Calculated properties

Task: estimate the DFT-r2SCAN result for amorphous Ni55Hf25Zr20 (remark: a learned potential made the glass).
Answer: density 10.144 g/cm³ and formation energy -0.353 eV/atom

Task: estimate the DFT-r2SCAN result for zinc oxide (ZnO) in F4̄3m (uniaxial [110] strain of -0.8%).
Answer: energy relative to the unstrained cell 0.274 meV/atom and uniaxial stress, positive in tension -0.932 GPa

Q: What does mBEEF give for a Cd-for-Mn substitution (CdMn) (next to 6 Co and 2 Mn) in Co₃Mn₄ in R3̄ (1/16 substitution) (remark: doubtful: it includes the strain energy of another functional's geometry)?
A: The substitution energy is 1.15 eV.

Q: What does r2SCAN with HSE06 band edges give for a vacant B site (VB) in Ca₂SiB₂O₇ in P4̄2₁m (in the growth environment that most promotes this defect) (remark: further charges may be stable)?
A: The formation energy with Fermi level at valence band top (charge -3) is 13.59 eV.